Computed values

Formula, Space group, Functional, Result
W3SnS4Se4, Pmm2, vdW-DF-cx, unit cell volume 250.3 Å³; number of formula units Z 1
TaCrAlC, P63mc, DFT (r2SCAN), unit cell volume 105.2 Å³; number of formula units Z 2; volume per atom 13.15 Å³
SnGe, P63/mmc, DFT (PBEsol), unit cell volume 93.81 Å³; number of formula units Z 2; volume per atom 23.45 Å³
beta-Sn, -, PET-OMat-S (machine-learned potential), unit cell volume (4 atoms) 113.9 Å³
8H-ZnS, -, CHGNet 0.3.0 (machine-learned potential), unit cell volume 323.9 Å³; number of formula units Z 8
InFeCa, "P4mm, no. 99", DFT (r2SCAN), unit cell volume (18 atoms) 422.3 Å³
L10 PtFe, P4/mmm, MACE-MPA-0 (machine-learned potential), unit cell volume 28.16 Å³; number of atoms in the cell 2; volume per atom 14.08 Å³
La2PdPtO6, C2/m, DFT (r2SCAN), unit cell volume 271.2 Å³; number of formula units Z 2
B2 YbZn, Pm-3m, hybrid DFT (HSE06), unit cell volume (Z = 1) 50.13 Å³
In2AlAsSb2, P3m1, DFT (PBEsol), unit cell volume 183.6 Å³; number of formula units Z 1
CuSbF2Br2, "Pmn21, no. 31", PBE+D3(BJ), unit cell volume (12 atoms) 240.1 Å³
Cu2BaGeSe4, "I222, no. 23", DFT (r2SCAN), unit cell volume 418.2 Å³; number of atoms in the cell 16